First-principles data

According to DFT-r2SCAN, Mo2Pd3Pt2 in C2/m has a formation energy per atom of -0.17 eV/atom. According to DFT-PBEsol, ZrIr2Ga in P4/mmm has a resistivity ρ at 300 K of 11.1 μΩ-cm. At the DFT-r2SCAN level, HfZr4C5 in R-3m shows a formation energy per atom of -1.02 eV/atom. According to DFT-r2SCAN, NiCu2Au2 in C2/m has a 450 nm reflectance of 57 %, a 550 nm reflectance of 63 %, a 633 nm reflectance of 66 % and a 650 nm reflectance of 66 %. According to DFT-r2SCAN, YAgO in Cmce has a real part of the dielectric constant at a wavelength of 633 nm of -0.39 and an imaginary relative permittivity (2nk) at 633 nm of 3.6. According to r2SCAN+rVV10, FrAuNpTe3 in Cmcm has a zz component of the Fr electric-field-gradient tensor in its principal axis system of 11.3 ×10²¹ V/m² and an asymmetry parameter η of the Fr EFG tensor of 0.38. At the DFT-r2SCAN level, LiHfRhSn in F-43m shows an electron effective mass mn* (density of states) of 5.5 m_e, a 300 K effective density of conduction-band states NC of 3.3e+20 cm^-3, an energy offset of the second conduction band from the first of 0.59 eV, a valence-band hole effective mass of 0.65 m_e, a density-of-states mass md* for holes of 4.0 m_e and an effective DOS Nv (T = 300 K) of 2e+20 cm^-3. At the DFT-r2SCAN level, chalcopyrite CuGaS2 shows a formation energy per atom of -0.71 eV/atom. At the DFT-r2SCAN level, Al6Ge5 in R-3c shows a NN Ge–Ge separation of 2.48 Å and a shortest Al–Ge bond length of 2.50 Å. At the DFT-r2SCAN level, SrMgAgAu2 in I-4m2 shows a zz component of the Sr electric-field-gradient tensor in its principal axis system of 3.68 ×10²¹ V/m², an asymmetry parameter η of the Sr EFG tensor of 0.00, an absolute value of the nuclear quadrupole coupling constant of strontium of 27.1 MHz, a highest pure quadrupole resonance frequency of strontium of 4.52 MHz and a zz component of the Mg electric-field-gradient tensor in its principal axis system of -0.04 ×10²¹ V/m². At the DFT-r2SCAN level, the Ti2Sn (11-20) surface in P6_3/mmc (Ti2Sn termination above Ti2Sn) shows a mean tensile surface stress (τ11 + τ22)/2 of 2.2 N/m. At the DFT-r2SCAN level, hexagonal C40 TiSi2 shows a root-mean-square displacement of titanium along the c axis at 298 K of 0.054 Å, an rms thermal displacement of Ti atoms normal to the c axis at 298 K of 0.056 Å, a root-mean-square displacement of silicon along the c axis at 298 K of 0.066 Å and an rms thermal displacement of Si atoms normal to the c axis at 298 K of 0.073 Å.